When VRu8 in I4/mmm is calculated with PBEsol+DMFT, the electronic heat capacity coefficient is 34.560 mJ/(mol K²).

When RhNb(101) surface in P4/mmm, tetragonal (6.8 Å slab) is calculated with PBEsol+DMFT, the electronic heat capacity coefficient is 6.816 mJ/(mol K²).